Calculated properties

Formula & Symmetry & System & Method & Remark & Result \\
\hline
CaZrIr2 & P4/mmm & under biaxial strain of -4.5% in the (001) plane, other dimensions fixed & DFT-PBEsol & doubtful & Fermi-surface average of v_F 7.199 10⁵ m/s \\
β-WB & Cmcm & dilute Ir solute & DFT (r2SCAN) & it replaces W & enthalpy of solution at saturation 1.41 eV; volume difference relative to the pure host 0.3 Å³ per solute atom \\
AgBiOS & P4/nmm & - & DFT (r2SCAN) & - & modulus of rigidity (G) 32.9 GPa; elastic modulus (E) 87.7 GPa; Poisson coefficient 0.33; crystallographic density D_x 8.48 g/cm^3; bulk modulus 84.4 GPa; universal elastic anisotropy index 0.76 \\
CaGeN & P4/nmm & +3% uniaxial strain along [001], other dimensions held & DFT-PBEsol & - & wavenumber of the lowest-lying optical phonon at the Brillouin zone centre (negative if imaginary) 117.0 cm⁻¹ \\
ScGa2Al2N5 & R3m & biaxial ε_∥ = -0.5%, (0001) plane & DFT (r2SCAN) & - & wavenumber of the lowest-lying optical phonon at the Brillouin zone centre (negative if imaginary) 62.70 cm⁻¹ \\
BaRu4O8 & I4/m & - & DFT (r2SCAN) & - & crystallographic density D_x 7.39 g/cm^3; E_compound − E_competing phases 40 meV atom⁻¹; cohesive energy E_c 5.28 eV per atom; D(E_F) 0.33 per eV per atom \\
Pt4Cu3Sb & I4/mmm & - & DFT (r2SCAN) & - & maximum ρλ over the transport axes 12.9 ×10⁻¹⁶ Ω m² \\
Y3Pt2Sn3 & P-62m & - & DFT (r2SCAN) & - & unscreened free-carrier plasma energy ħω_p 4.57 eV; smallest principal Drude plasma energy ħω_p 3.58 eV; ħω of the lowest plasmon 14.54 eV; negative of the ratio of the real to the imaginary part of the permittivity at 633 nm 0.10; solar absorptance α_s (opaque) 38 %; light transmittance τ_v of a 10 nm layer 27 % \\
LaYAu2 & Amm2 & - & DFT (r2SCAN) & - & interband part of Im ε(ω) at a photon energy of 3 eV 5.3; interband part of Im ε(ω) at a photon energy of 5 eV 6.9 \\
ferroelectric orthorhombic ZrO2 & - & Zr-site Ta & hybrid DFT (HSE06) & - & no-phonon line energy for hole trapping by the defect in charge state 0 4.64 eV; lattice relaxation energy for hole capture by the 0 charge state 0.92 eV; average vibrational quantum for hole capture by a center of charge 0 78 meV; S (Huang–Rhys, lower bound) for h⁺ capture at q = 0 11.8; classical NMP hole-capture barrier (initial charge state 0) 3.74 eV; PL band maximum ħω_max for radiative capture of a VBM hole in charge state 0 3.72 eV \\
Pbam PbZrO3(011) on P-3m1 BaMg2Sb2(10-11) & - & - & r²SCAN+rVV10 with HSE06 band edges & - & VBO (PbZrO3 − BaMg2Sb2) -2.50 eV; CBO (PbZrO3 − BaMg2Sb2) -0.14 eV \\
Ta3NiB3 & Cmcm & - & DFT (r2SCAN) & - & bare plasma frequency ω_pl 3.56 eV; RMS Fermi velocity 3.37 ×10⁵ m/s; ρ_0λ product 14.3 ×10⁻¹⁶ Ω m²; minimum plasma frequency 3.08 eV; ω_p,max 4.08 eV; best-axis ρλ 11.5 ×10⁻¹⁶ Ω m² \\
Lu2O3-doped HfO2 glass (22 mol% Lu2O3) & - & - & r²SCAN+rVV10 & a learned potential made the glass & Cahill-Pohl minimum thermal conductivity at 300 K 0.86 W/(m K); high-T Cahill-Watson-Pohl minimum thermal conductivity 0.94 W/(m K); longitudinal wave velocity 4.50 km/s; shear wave speed 2.37 km/s \\
Be2SnSiAs4 & I-4 & - & DFT (r2SCAN) & signs depend on the cell's orientation & electro-optical coefficient r63 -1.23 pm/V; electro-optical coefficient r41 -0.89 pm/V; electro-optical coefficient r51 0.26 pm/V; electro-optical coefficient r13 0.15 pm/V \\
CoFe5(PO4)6 & R3 & - & r²SCAN+U & - & modulus of rigidity (G) 54.4 GPa; elastic modulus (E) 146 GPa; Poisson coefficient 0.34; crystallographic density D_x 3.54 g/cm^3; bulk modulus 153 GPa; universal elastic anisotropy index 0.23 \\
Sr3WO6 & P21/c & at 300 K & DFT (r2SCAN) & - & frequency ω at which the normalized cumulative κ_L of 100 nm grains reaches 50% 59 cm⁻¹; frequency ω at which the normalized cumulative κ_L of 100 nm grains reaches 90% 206 cm⁻¹ \\